Calculated properties

chalcopyrite AgInTe2 by CHGNet 0.3.0 (machine-learned potential) → unit cell volume 564.2 Å³, number of atoms in the cell 16
tetragonal B2NAs in P-4m2 by PET-OMat-S (machine-learned potential) → unit cell volume 38.93 Å³, number of atoms in the cell 4
tetragonal V2Al in I4/mmm by r2SCAN → unit cell volume (Z = 2) 84.12 Å³
cubic BaSrScTiO6 in F-43m by SevenNet-0 (machine-learned potential) → unit cell volume (Z = 4) 541.9 Å³
rhombohedral ScAlO3 in R-3c by LDA → unit cell volume (hexagonal axes, Z = 6) 273.3 Å³
tetragonal RhSbO4 in I41md by r2SCAN+rVV10 → unit cell volume (24 atoms) 266.2 Å³, volume per atom 11.09 Å³
tetragonal ZrTiPd in P4/nmm by HSE06 → unit cell volume (Z = 2) 107.5 Å³
rock-salt GeS in Fm-3m by AM05 → unit cell volume 152.1 Å³, number of formula units Z 4
Mo5Ru3 in Cmmm by HSE06 → unit cell volume 235.8 Å³, number of atoms in the cell 16, volume per atom 14.74 Å³
trigonal ZrTiMn4 in P-3m1 by PBEsol → unit cell volume (12 atoms) 155.5 Å³
monoclinic SiTeSe in P21/c by r2SCAN+rVV10 → unit cell volume (Z = 16) 1475 Å³
orthorhombic AgCuO in Cmcm by SevenNet-0 (machine-learned potential) (remark: doubtful: it relaxed to a cell whose proportions differ from the given one's by over 8%) → unit cell volume 176.7 Å³, number of atoms in the cell 12
orthorhombic V11Cu in Immm by PET-OMat-S (machine-learned potential) → unit cell volume (24 atoms) 320.2 Å³, volume per atom 13.34 Å³
Ba2CuAg3O4 in C2/m by PBEsol → unit cell volume (Z = 2) 353.8 Å³
tetragonal Fe4Co3PtNi2 in P4mm by MACE-MPA-0 (machine-learned potential) → unit cell volume 120.6 Å³, number of formula units Z 1
orthorhombic Mg2Zn2SiN4 in Pca21 by r2SCAN → unit cell volume (72 atoms) 848.2 Å³